r2SCAN run on Ta12Au9PdN10 [Pm] finished: volume of the unit cell (32 atoms) = 424.0 Å³
r2SCAN+rVV10 run on TaInSe2 [P-6m2] finished: unit cell volume (Z = 1) = 93.40 Å³
PBEsol run on Ti2BiKO6 [P4mm] finished: volume of the unit cell = 123.6 Å³, number of formula units Z = 1
CAM-B3LYP+SOC run on AlGa2In2Sb5 [R3m] finished: unit cell volume (hexagonal axes) = 936.5 Å³, number of formula units Z = 3
r2SCAN+rVV10 run on KFeC3N3 [Fm-3m] finished: unit cell volume = 965.8 Å³, number of atoms in the cell = 64, volume per atom = 15.09 Å³
r2SCAN run on WNbZr2N4 [C2/m] finished: unit-cell volume (Z = 2) = 179.0 Å³
r2SCANh run on Cd7Mg8CaO16 [P-1] finished: unit cell volume = 355.5 Å³, number of atoms in the cell = 32
PBE run on PaUTi [P63/mmc] finished: unit cell volume = 120.3 Å³, number of formula units Z = 2, volume per atom = 20.05 Å³
r2SCAN run on Ti2W13Mn [R-3m] finished: unit cell volume (hexagonal axes) = 749.3 Å³, number of atoms in the cell = 48
MACE-MPA-0+D3(BJ) (machine-learned potential) run on ordered Na1.25Li0.75S [Pm] finished: conventional cell volume (12 atoms) = 217.1 Å³, volume per atom = 18.09 Å³
r2SCAN run on PdMnN [P4/mmm] finished: unit cell volume = 34.29 Å³, number of atoms in the cell = 3
r2SCAN+rVV10 run on GaPbSr5N3 [Pnma] finished: volume of the conventional unit cell (Z = 4) = 931.6 Å³
SevenNet-0+D3(BJ) (machine-learned potential) run on SnHfZn2O6 [R3] finished: unit cell volume (hexagonal axes) = 350.2 Å³, number of formula units Z = 3
r2SCAN run on Hg3ZnSTe3 [R3m] finished: cell volume V (hexagonal axes) = 752.4 Å³, number of atoms in the cell = 24
r2SCAN+rVV10 run on AlB2-type ZrB2 [P6/mmm] finished: unit cell volume (3 atoms) = 30.72 Å³, volume per atom = 10.24 Å³
PBEsol run on Zn3S2Se [I-4m2] finished: unit cell volume = 242.7 Å³, number of atoms in the cell = 12